{"formula": "tetragonal Al2SbAs", "sg": "P-4m2", "xc": "PET-OMat-S (machine-learned potential)", "volume of the conventional unit cell [Å³]": 107.1, "number of formula units Z": 1, "volume per atom [Å³]": 26.76}
{"formula": "rhombohedral VCrO3", "sg": "R3c", "xc": "PBE+U", "unit cell volume (hexagonal axes) [Å³]": 314.7, "number of atoms in the cell": 30}
{"formula": "hexagonal GaPtV", "sg": "P63/mmc", "xc": "optB88-vdW", "remark": "not the ground state; doubtful", "volume of the unit cell (Z = 2) [Å³]": 87.78}
{"formula": "cubic AuAl3", "sg": "Pm-3m", "xc": "MACE-MPA-0 (machine-learned potential)", "unit cell volume (Z = 1) [Å³]": 65.00}
{"formula": "tetragonal NiPd5", "sg": "P4/mmm", "xc": "PBEsol", "unit-cell volume (6 atoms) [Å³]": 83.58}
{"formula": "Au5Ga", "sg": "Cmmm", "xc": "r2SCAN", "unit cell volume (Z = 2) [Å³]": 207.1}
{"formula": "orthorhombic InAuAg3", "sg": "Pnma", "xc": "r2SCAN", "cell volume (20 atoms) [Å³]": 365.6}
{"formula": "hcp Zr", "xc": "optB88-vdW", "unit-cell volume [Å³]": 46.18, "number of atoms in the cell": 2, "volume per atom [Å³]": 23.09}
{"formula": "monoclinic SnIn2ZnSb4", "sg": "Pc", "xc": "r²SCAN+rVV10", "conventional cell volume [Å³]": 526.6, "number of formula units Z": 2}
{"formula": "In2Ga2AlP5", "sg": "R3m", "xc": "GFN1-xTB (tight binding)", "cell volume (hexagonal axes) [Å³]": 707.4, "number of atoms in the cell": 30}
{"formula": "tetragonal MnZrSr2O6", "sg": "P4/mmm", "xc": "SevenNet-0 (machine-learned potential)", "remark": "not the ground state", "unit cell volume (10 atoms) [Å³]": 134.1}
{"formula": "orthorhombic Zn2HgF6", "sg": "Pmn21", "xc": "r2SCAN", "conventional cell volume [Å³]": 225.2, "number of atoms in the cell": 18}
{"formula": "orthorhombic Ga2Al2Co2Mn", "sg": "F222", "xc": "PET-OMat-S (machine-learned potential)", "conventional cell volume (56 atoms) [Å³]": 751.8, "volume per atom [Å³]": 13.42}
{"formula": "rhombohedral ZnHg3SeTe3", "sg": "R3m", "xc": "r²SCAN+D3(BJ)-ATM", "unit cell volume (hexagonal axes) [Å³]": 762.6, "number of formula units Z": 3}
{"formula": "fcc Ni", "xc": "LDA", "cell volume (4 atoms) [Å³]": 40.24}
{"formula": "cubic SrBaCs2F6", "sg": "Fm-3m", "xc": "MS1", "unit cell volume [Å³]": 969.1, "number of atoms in the cell": 40, "volume per atom [Å³]": 24.23}
{"formula": "YCuGa", "sg": "P63/mmc", "xc": "r2SCAN", "conventional cell volume (6 atoms) [Å³]": 114.8}
{"formula": "hexagonal GaMg7", "sg": "P-6m2", "xc": "HSE06", "unit cell volume [Å³]": 173.1, "number of atoms in the cell": 8}
{"formula": "orthorhombic ordered Sn0.25Ge0.375Si0.375", "sg": "Amm2", "xc": "SevenNet-0 (machine-learned potential)", "unit-cell volume [Å³]": 398.7, "number of atoms in the cell": 16}
{"formula": "orthorhombic ScGa2In3N6", "sg": "Pmm2", "xc": "MACE-MPA-0 (machine-learned potential)", "volume of the unit cell [Å³]": 171.9, "number of formula units Z": 1}
{"formula": "3R-WS2", "xc": "GFN1-xTB (tight binding)", "remark": "doubtful: it relaxed to a cell whose proportions differ from the given one's by over 8%", "cell volume V (hexagonal axes) [Å³]": 152.5, "number of formula units Z": 3}
{"formula": "wurtzite InSb", "sg": "P63mc", "xc": "r2SCAN", "unit cell volume [Å³]": 140.9, "number of atoms in the cell": 4}
{"formula": "cubic Co11Si5", "sg": "Pm-3m", "xc": "HSE06", "cell volume (16 atoms) [Å³]": 173.2, "volume per atom [Å³]": 10.82}
{"formula": "tetragonal Bi2OS2", "sg": "P4/nmm", "xc": "PET-MAD-S 1.6+D3(BJ) (machine-learned potential)", "volume of the unit cell (10 atoms) [Å³]": 216.4, "volume per atom [Å³]": 21.64}